DFT results

Compound & Symmetry & Functional & Remark & Net moment per formula unit [μB] \\
\hline
ZrTaNbMoS$_8$ & #25 & HSE12s & another spin order may be lower & 1.22 \\
NiScF$_5$ & #15 & r2SCAN+U & - & 0.00 \\
AgFeOTe & #160 & GGA-PBE & not the ground state & 3.78 \\
Cs$_3$Ce$_3$SnSe$_8$ & #166 & r2SCAN+rVV10 & - & 2.32 \\
LaPtInH$_2$ & #194 & r²SCAN & - & 0.00 \\
YHfZr$_7$Al$_3$ & #65 & r²SCAN & - & 0.00 \\
Zn$_4$In$_6$Se$_{13}$ & #217 & r²SCAN & - & 0.00 \\
Mn$_6$Bi$_2$P & #189 & SCAN+rVV10 & another spin order may be lower & 20.96 \\
MgBePH & #156 & r2SCAN+rVV10 & - & 0.00 \\
Y$_{24}$FeSi$_7$ & #6 & r²SCAN & - & 8.10 \\
MnAu$_2$ & #71 & r²SCAN & another spin order may be lower & 4.19 \\
MnCoAs & #189 & GGA-PBE & - & 3.15 \\
PdNi5 & P-6m2 & r²SCAN & another spin order may be lower & 4.02 \\
ferrous pyrophosphate (Fe$_2$P$_2$O$_7$) & #14 & GGA-PBEsol & other calculations of this phase find no net moment & 8.00 \\
NaCo4O8 & R-3m & r²SCAN & the magnetic order is undecided & 0.00 \\
VZr$_3$Se$_5$Te$_3$ & #156 & r2SCAN+rVV10 & another spin order may be lower & 1.26 \\
BaPoO3 & P21/m & r2SCAN+rVV10 & - & 0.00 \\
Ag2ZnF4 & I4/mmm & r2SCAN+rVV10 & - & 0.00 \\
hexagonal iron germanide & #191 & HSEsol & other calculations of this phase find no net moment & 2.60 \\
MgBe$_2$Se$_3$ & #9 & r2SCAN+rVV10 & - & 0.00 \\
NaNi$_{12}$B$_6$ & #166 & GGA-PBE & - & 0.00 \\
scheelite calcium chromate & - & r²SCAN & - & 0.00 \\
EuNiSb & #194 & r²SCAN & - & 6.6 \\
Mn$_4$Fe & #87 & r²SCAN & - & 0.00 \\